| Crystal | Symmetry | Theory | Result |
|---|---|---|---|
| Rb3SiTe3 | C2/m | r2SCAN+rVV10 | mean atoms-in-molecules (AIM) basin volume for Rb 31.0 Å^3; mean atoms-in-molecules (AIM) basin volume for Si 16.8 Å^3; mean atoms-in-molecules (AIM) basin volume for Te 55.9 Å^3 |
| Y2NiIr2 | Immm | r²SCAN | mean atoms-in-molecules (AIM) basin volume for Y 14.9 Å^3; mean atoms-in-molecules (AIM) basin volume for Ni 16.2 Å^3; mean atoms-in-molecules (AIM) basin volume for Ir 24.8 Å^3 |
| C16H20O2 | P-1 | r2SCAN+rVV10 | mean atoms-in-molecules (AIM) basin volume for C 9.4 Å^3; mean atoms-in-molecules (AIM) basin volume for H 6.4 Å^3; mean atoms-in-molecules (AIM) basin volume for O 14.2 Å^3 |
| Li2AgBiBr6 | C2 | r2SCAN+rVV10 | mean atoms-in-molecules (AIM) basin volume for Li 3.9 Å^3; mean atoms-in-molecules (AIM) basin volume for Ag 19.6 Å^3; mean atoms-in-molecules (AIM) basin volume for Bi 21.6 Å^3; mean atoms-in-molecules (AIM) basin volume for Br 36.6 Å^3 |
| La6In5Sn | Cmmm | r²SCAN | mean atoms-in-molecules (AIM) basin volume for La 26.3 Å^3; mean atoms-in-molecules (AIM) basin volume for In 35.1 Å^3; mean atoms-in-molecules (AIM) basin volume for Sn 38.1 Å^3 |
| TaNb2W | P4/mmm | r²SCAN | mean atoms-in-molecules (AIM) basin volume for Ta 18.5 Å^3; mean atoms-in-molecules (AIM) basin volume for Nb 15.7 Å^3; mean atoms-in-molecules (AIM) basin volume for W 19.8 Å^3 |
| LiMnO4·3H2O | P6_3mc | r2SCAN+rVV10 | mean atoms-in-molecules (AIM) basin volume for Li 2.9 Å^3; mean atoms-in-molecules (AIM) basin volume for Mn 7.1 Å^3; mean atoms-in-molecules (AIM) basin volume for O 15.7 Å^3; mean atoms-in-molecules (AIM) basin volume for H 1.8 Å^3 |
| LaAgAs2 | Pbcm | r²SCAN | mean atoms-in-molecules (AIM) basin volume for La 21.9 Å^3; mean atoms-in-molecules (AIM) basin volume for Ag 18.5 Å^3; mean atoms-in-molecules (AIM) basin volume for As 25.8 Å^3 |
| Co2Ni5Pd4 | C2/m | r²SCAN | mean atoms-in-molecules (AIM) basin volume for Co 10.7 Å^3; mean atoms-in-molecules (AIM) basin volume for Ni 10.9 Å^3; mean atoms-in-molecules (AIM) basin volume for Pd 14.9 Å^3 |
| CsGd2F7 | Cmmm | r²SCAN | mean atoms-in-molecules (AIM) basin volume for Cs 36.4 Å^3; mean atoms-in-molecules (AIM) basin volume for Gd 14.2 Å^3; mean atoms-in-molecules (AIM) basin volume for F 16.8 Å^3 |
| V3Mn2Ru | P4/mmm | r²SCAN | mean atoms-in-molecules (AIM) basin volume for V 10.9 Å^3; mean atoms-in-molecules (AIM) basin volume for Mn 14.6 Å^3; mean atoms-in-molecules (AIM) basin volume for Ru 18.4 Å^3 |
| P4S10 (phosphorus pentasulfide) | P-1 | r2SCAN+rVV10 | mean atoms-in-molecules (AIM) basin volume for P 10.3 Å^3; mean atoms-in-molecules (AIM) basin volume for S 30.7 Å^3 |
| IrPdAl2 | P4/mmm | r²SCAN | mean atoms-in-molecules (AIM) basin volume for Ir 25.2 Å^3; mean atoms-in-molecules (AIM) basin volume for Pd 20.0 Å^3; mean atoms-in-molecules (AIM) basin volume for Al 5.0 Å^3 |
| Sr3In4Ge4 | Immm | r²SCAN | mean atoms-in-molecules (AIM) basin volume for Sr 20.9 Å^3; mean atoms-in-molecules (AIM) basin volume for In 27.1 Å^3; mean atoms-in-molecules (AIM) basin volume for Ge 31.1 Å^3 |
| Ba2Cu2S3 | C2/m | r2SCAN+rVV10 | mean atoms-in-molecules (AIM) basin volume for Ba 26.9 Å^3; mean atoms-in-molecules (AIM) basin volume for Cu 18.5 Å^3; mean atoms-in-molecules (AIM) basin volume for S 29.0 Å^3 |
| Mn2CuZn12 | Pmmm | r²SCAN | mean atoms-in-molecules (AIM) basin volume for Mn 13.5 Å^3; mean atoms-in-molecules (AIM) basin volume for Cu 13.5 Å^3; mean atoms-in-molecules (AIM) basin volume for Zn 15.0 Å^3 |